glassy Ge44In11Se26Te19 by r²SCAN+rVV10 (remark: a learned potential made the glass) -> vibrational entropy at 300 K 5.10 k_B per atom, zero-point energy per atom 23.8 meV atom⁻¹
amorphous Si67La33 oxide by r²SCAN+rVV10 (remark: a learned potential made the glass) -> vibrational entropy at 300 K 2.13 k_B per atom, zero-point energy per atom 88.3 meV atom⁻¹
glassy Si30B7N31H32 (2.419 g/cm3) by r²SCAN+rVV10 (remark: a learned potential made the glass) -> vibrational entropy at 300 K 1.061 k_B per atom, zero-point energy per atom 152 meV atom⁻¹
glassy Sb15Ge9S44Te32 by r²SCAN+rVV10 (remark: a learned potential made the glass) -> vibrational entropy at 300 K 4.82 k_B per atom, zero-point energy per atom 29.9 meV atom⁻¹
glassy Ge31Ga11Se58 by r²SCAN+rVV10 (remark: a learned potential made the glass) -> vibrational entropy at 300 K 4.74 k_B per atom, zero-point energy per atom 27.3 meV atom⁻¹
glassy C53H47 (1.947 g/cm3) by r²SCAN+rVV10 (remark: a learned potential made the glass; the glass is under strong stress) -> vibrational entropy at 300 K 0.548 k_B per atom, zero-point energy per atom 241 meV atom⁻¹
amorphous Si-Y-Al-Mg-O-N (cation ratio Si:Y:Al:Mg = 73:11:10:6, N/(N+O) = 0.2) by r²SCAN+rVV10 (remark: a learned potential made the glass) -> vibrational entropy at 300 K 1.67 k_B per atom, zero-point energy per atom 98.8 meV atom⁻¹
glassy Si46N33H21 (2.543 g/cm3) by r²SCAN+rVV10 (remark: a learned potential made the glass) -> vibrational entropy at 300 K 1.32 k_B per atom, zero-point energy per atom 125 meV atom⁻¹
glassy Si30C41N9H20 (2.098 g/cm3) by r²SCAN+rVV10 (remark: a learned potential made the glass) -> vibrational entropy at 300 K 1.135 k_B per atom, zero-point energy per atom 147 meV atom⁻¹
melt-quenched amorphous Zr69Ca19B7P5 by DFT-r2SCAN (remark: a learned potential made the glass; the alloy has partly unmixed) -> vibrational entropy at 300 K 4.45 k_B per atom, zero-point energy per atom 29.1 meV atom⁻¹
glassy 13TiO2-87TeO2 (mol%) by r²SCAN+rVV10 (remark: a learned potential made the glass) -> vibrational entropy at 300 K 2.80 k_B per atom, zero-point energy per atom 62.6 meV atom⁻¹
glassy 75.4SiO2-9.3Al2O3-15.3CaO (mol%) by r²SCAN+rVV10 (remark: a learned potential made the glass) -> vibrational entropy at 300 K 1.82 k_B per atom, zero-point energy per atom 97.6 meV atom⁻¹
melt-quenched amorphous Zr57Ir26Ta17 by DFT-r2SCAN (remark: a learned potential made the glass) -> vibrational entropy at 300 K 4.83 k_B per atom, zero-point energy per atom 23.8 meV atom⁻¹
glassy 54.8TiO2-37.6SiO2-7.5Ta2O5 (mol%) by r²SCAN+rVV10 (remark: a learned potential made the glass) -> vibrational entropy at 300 K 2.02 k_B per atom, zero-point energy per atom 84.9 meV atom⁻¹
glassy As45In15Se40 by r²SCAN+rVV10 (remark: a learned potential made the glass) -> vibrational entropy at 300 K 4.92 k_B per atom, zero-point energy per atom 25.8 meV atom⁻¹
amorphous Ti50Hf25La25 oxide by r²SCAN+rVV10 (remark: a learned potential made the glass) -> vibrational entropy at 300 K 2.41 k_B per atom, zero-point energy per atom 67.9 meV atom⁻¹
glassy 53.7In2O3-37.4SnO2-8.9Al2O3 (mol%) by r²SCAN+rVV10 (remark: a learned potential made the glass) -> vibrational entropy at 300 K 2.49 k_B per atom, zero-point energy per atom 65.6 meV atom⁻¹
glassy 51.3ZnO-25.6GeO2-20.5WO3-2.6Al2O3 (mol%) by r²SCAN+rVV10 (remark: a learned potential made the glass) -> vibrational entropy at 300 K 2.59 k_B per atom, zero-point energy per atom 70.4 meV atom⁻¹
glassy 45HfO2-28SiO2-18MgO-9TiO2 (mol%) by r²SCAN+rVV10 (remark: a learned potential made the glass) -> vibrational entropy at 300 K 2.13 k_B per atom, zero-point energy per atom 79.8 meV atom⁻¹
glassy Ge29As21Te42Se8 by r²SCAN+rVV10 (remark: a learned potential made the glass) -> vibrational entropy at 300 K 5.26 k_B per atom, zero-point energy per atom 23.5 meV atom⁻¹
amorphous Ge35Si26Se39 by r²SCAN+rVV10 (remark: a learned potential made the glass) -> vibrational entropy at 300 K 4.05 k_B per atom, zero-point energy per atom 36.9 meV atom⁻¹
glassy 11.7Al2O3-11.2SiO2-77.1TeO2 (mol%) by r²SCAN+rVV10 (remark: a learned potential made the glass) -> vibrational entropy at 300 K 2.56 k_B per atom, zero-point energy per atom 71.3 meV atom⁻¹
glassy As33Se43S24 by r²SCAN+rVV10 (remark: a learned potential made the glass) -> vibrational entropy at 300 K 4.74 k_B per atom, zero-point energy per atom 30.2 meV atom⁻¹
glassy 81.7TiO2-18.3Bi2O3 (mol%) by r²SCAN+rVV10 (remark: a learned potential made the glass) -> vibrational entropy at 300 K 2.48 k_B per atom, zero-point energy per atom 67.4 meV atom⁻¹
glassy Si16C48N22H14 (2.307 g/cm3) by r²SCAN+rVV10 (remark: a learned potential made the glass) -> vibrational entropy at 300 K 0.973 k_B per atom, zero-point energy per atom 162 meV atom⁻¹
glassy Si49N11H40 (1.806 g/cm3) by r²SCAN+rVV10 (remark: a learned potential made the glass) -> vibrational entropy at 300 K 1.64 k_B per atom, zero-point energy per atom 134 meV atom⁻¹
glassy 22.7In2O3·41.7SnO2·35.6ZnO by r²SCAN+rVV10 (remark: a learned potential made the glass) -> vibrational entropy at 300 K 2.61 k_B per atom, zero-point energy per atom 62.7 meV atom⁻¹
glassy Sb46Ge13Se41 by r²SCAN+rVV10 (remark: a learned potential made the glass) -> vibrational entropy at 300 K 5.34 k_B per atom, zero-point energy per atom 22.3 meV atom⁻¹
glassy 36.1Al2O3-39.5HfO2-24.5SiO2 (mol%) by r²SCAN+rVV10 (remark: a learned potential made the glass) -> vibrational entropy at 300 K 1.88 k_B per atom, zero-point energy per atom 86.3 meV atom⁻¹
amorphous Si70Ca24B6 oxynitride with 16% N by r²SCAN+rVV10 (remark: a learned potential made the glass) -> vibrational entropy at 300 K 1.79 k_B per atom, zero-point energy per atom 98.1 meV atom⁻¹
glassy 84TiO2-16TeO2 (mol%) by r²SCAN+rVV10 (remark: a learned potential made the glass) -> vibrational entropy at 300 K 2.16 k_B per atom, zero-point energy per atom 72.9 meV atom⁻¹
glassy 56.7Al2O3-33.3HfO2-10Nb2O5 (mol%) by r²SCAN+rVV10 (remark: a learned potential made the glass) -> vibrational entropy at 300 K 1.84 k_B per atom, zero-point energy per atom 83.3 meV atom⁻¹